Simulation summary

Compound	Space group	Case	Functional	Remark	Result
AgAl7	P-1	-	r2SCAN	-	volume 16.2 Å³ per atom
cubic Ti₃(AsO₄)₄	#203	-	HSE06	-	net magnetic moment 0.00 μB per atom
orthorhombic PbMn₃(PO₄)₃	#74	-	r2SCAN+U	-	bulk modulus 107 GPa
Ru2Si on AlAs(110)	-	-	r2SCAN with HSE06 band edges	this method failed a lab check: a barrier's change between two contacts on one III–V crystal; this method failed a lab check: a barrier's change between two nitrides or other such compounds on Si or Ge	electron barrier 0.78 eV; hole barrier 1.21 eV
orthorhombic Cs₂Te₅	#63	electrons as charge carriers	r2SCAN + spin-orbit coupling	The undoped crystal's own electrons and holes change the coefficient by 10 μV/K or more up to 10¹⁸ per cm³ at 600 K and up to 10¹⁹ at 900 K, and the second set's often at heavier doping and lower temperature too. Those values hang on the gap, and on giving electrons and holes the same relaxation time. r2SCAN usually makes a gap too narrow. HSE06 gives these bands a gap of 0.83 eV	Seebeck coefficient at 900 K (doping 1e+18 per cm³) -217 μV/K; Seebeck coefficient at 900 K (doping 1e+19 per cm³) -362 μV/K; Seebeck coefficient at 900 K (doping 1e+20 per cm³) -248 μV/K; Seebeck coefficient at 900 K (doping 1e+21 per cm³) -91 μV/K
Ga16Ge8OS7	I-4	-	r2SCANh	-	net magnetic moment 0.00 μB per atom
rhombohedral CaSn₂N₂	#166	-	HSE06	-	calculated band gap 1.86 eV
MnV2Se2S2	C2/m	at 300 K	r2SCAN	-	median speed (heat carriers along the worst direction) 1.9 km/s; median lifetime (heat carriers along the worst direction) 9.7 ps
hexagonal Ti₄O₂PSe	#187	lattice parameters set to Ti₄C₂PSe values	HSE06	-	calculated band gap 0.00 eV
Rb2TiF6	P63mc	-	r2SCAN	-	bulk modulus 25 GPa
tetragonal CsCeF₆	#84	-	r2SCAN	-	effective density of valence states at 300 K 5e+20 per cm³; distance to the next valence band of its spin 0.00 eV; distance to the valence top of the other spin 0.02 eV
K2YNpS4	P2/m	-	HSE06	-	calculated band gap 1.50 eV
cubic PdRh₅Te₈	#216	-	r2SCAN	-	wavelength (dip in reflectance) 470 nm; reflectance (dip in reflectance) 46 %
monoclinic ordered Mg₁.₂₅Cd₀.₇₅HfO₄	#5	-	r2SCAN+rVV10	-	net magnetic moment 0.00 μB per atom
LaMgPt4Ga2	R-3m	-	r2SCAN	-	unscreened plasma energy of free electrons 4.93 eV; least unscreened plasma energy over polarisations 3.54 eV; lowest plasmon 12.46 eV; plasmonic quality −ε1/ε2 at 633 nm 0.68; sunlight absorbed by an opaque piece 34 %; daylight through a 10 nm film 29 %
cubic Sc₄IrZn	#216	-	r2SCAN	-	plasma frequency 1.49 eV; rms Fermi velocity 1.40 ×10⁵ m/s; resistivity times mean free path 33.3 ×10⁻¹⁶ Ω m²